First-principles data

[r2SCAN meta-GGA] Sc3Cu2Zn3 (P-62m): DOS at the Fermi level = 0.70 per eV per atom
[r2SCAN meta-GGA] La2PtAu3Zn4 (P-4m2): DOS at the Fermi level = 0.57 per eV per atom
[r2SCAN meta-GGA] Zr2TiGa2 (P4/mbm): DOS at the Fermi level = 0.65 per eV per atom
[r2SCAN meta-GGA] rhombohedral Rh₄CuAl₃ intermetallic (R3̄m): DOS at the Fermi level = 0.34 per eV per atom
[r2SCAN meta-GGA] orthorhombic Sr₃CaSn₁₆ intermetallic (Imm2): DOS at the Fermi level = 0.52 per eV per atom
[r2SCAN meta-GGA] cubic LaYIn₂ intermetallic (Fm3̄m): DOS at the Fermi level = 0.47 per eV per atom
[r2SCAN meta-GGA] Ta8Mo (I4/mmm): DOS at the Fermi level = 1.11 per eV per atom
[r2SCAN meta-GGA] YScPd4Al2 (P-6m2): DOS at the Fermi level = 0.57 per eV per atom
[r2SCAN+rVV10] Y2ScZrSb4 (P2/m): DOS at the Fermi level = 0.29 per eV per atom
[r2SCAN meta-GGA] Sr3Zn4Ga2 (C2/m): DOS at the Fermi level = 0.47 per eV per atom
[r2SCAN meta-GGA] rhombohedral Zr₄As₃P (R3̄m): DOS at the Fermi level = 0.45 per eV per atom
[r2SCAN meta-GGA] monoclinic lanthanum gold silicide (La₈Au₂Si) (C2/m): DOS at the Fermi level = 0.93 per eV per atom
[r2SCAN meta-GGA] tetragonal TiTa₄Nb₄ intermetallic (I4/mmm): DOS at the Fermi level = 1.32 per eV per atom
[r2SCAN meta-GGA] monoclinic CaPtSn₂ intermetallic (P2₁/m): DOS at the Fermi level = 0.39 per eV per atom
[r2SCAN meta-GGA] tetragonal Ce₂RuZn₄ intermetallic (P4/nmm): DOS at the Fermi level = 0.70 per eV per atom
[r2SCAN+rVV10] Ba2NiIrSi2 (P-4m2): DOS at the Fermi level = 0.44 per eV per atom
[r2SCAN meta-GGA] tetragonal CaNi₄Al₈ intermetallic (I4/mmm): DOS at the Fermi level = 0.30 per eV per atom
[r2SCAN meta-GGA] TaMo2 (P-3m1): DOS at the Fermi level = 0.47 per eV per atom
[r2SCAN meta-GGA] hexagonal terbium platinum phosphide (TbPtP) (P6̄m2): DOS at the Fermi level = 0.37 per eV per atom
[r2SCAN meta-GGA] trigonal yttrium magnesium phosphide (YMg₂P₂) (P3̄m1): DOS at the Fermi level = 0.28 per eV per atom
[r2SCAN meta-GGA] tetragonal dysprosium copper arsenide (DyCuAs₂) (P4/nmm): DOS at the Fermi level = 0.21 per eV per atom
[r2SCAN meta-GGA] Y3Zn2Al4 (C2/m): DOS at the Fermi level = 0.51 per eV per atom
[r2SCAN meta-GGA] rhombohedral Ti₃Ru₄Al intermetallic (R3̄m): DOS at the Fermi level = 0.50 per eV per atom
[r2SCAN meta-GGA] orthorhombic Ti₂NbGa intermetallic (Cmcm): DOS at the Fermi level = 0.78 per eV per atom
[r2SCAN meta-GGA] FeNiRuAl (F-43m): DOS at the Fermi level = 0.56 per eV per atom
[r2SCAN meta-GGA] orthorhombic Y₂IrAgGa₄ intermetallic (Amm2): DOS at the Fermi level = 0.38 per eV per atom
[r2SCAN meta-GGA] tetragonal LaY₂Mg intermetallic (P4mm): DOS at the Fermi level = 0.79 per eV per atom
[r2SCAN+rVV10] Sn2TaNbTe4 (P-6m2): DOS at the Fermi level = 0.49 per eV per atom
[r2SCAN meta-GGA] BaC8 (Fddd): DOS at the Fermi level = 0.19 per eV per atom
[r2SCAN meta-GGA] tetragonal FePd₂Pt₉ intermetallic (P4/mmm): DOS at the Fermi level = 1.13 per eV per atom
[r2SCAN meta-GGA] tetragonal nickel tin phosphide (Ni₅SnP) (P4/mmm): DOS at the Fermi level = 0.62 per eV per atom
[r2SCAN meta-GGA] Ca2GaSi3 (Fmmm): DOS at the Fermi level = 0.43 per eV per atom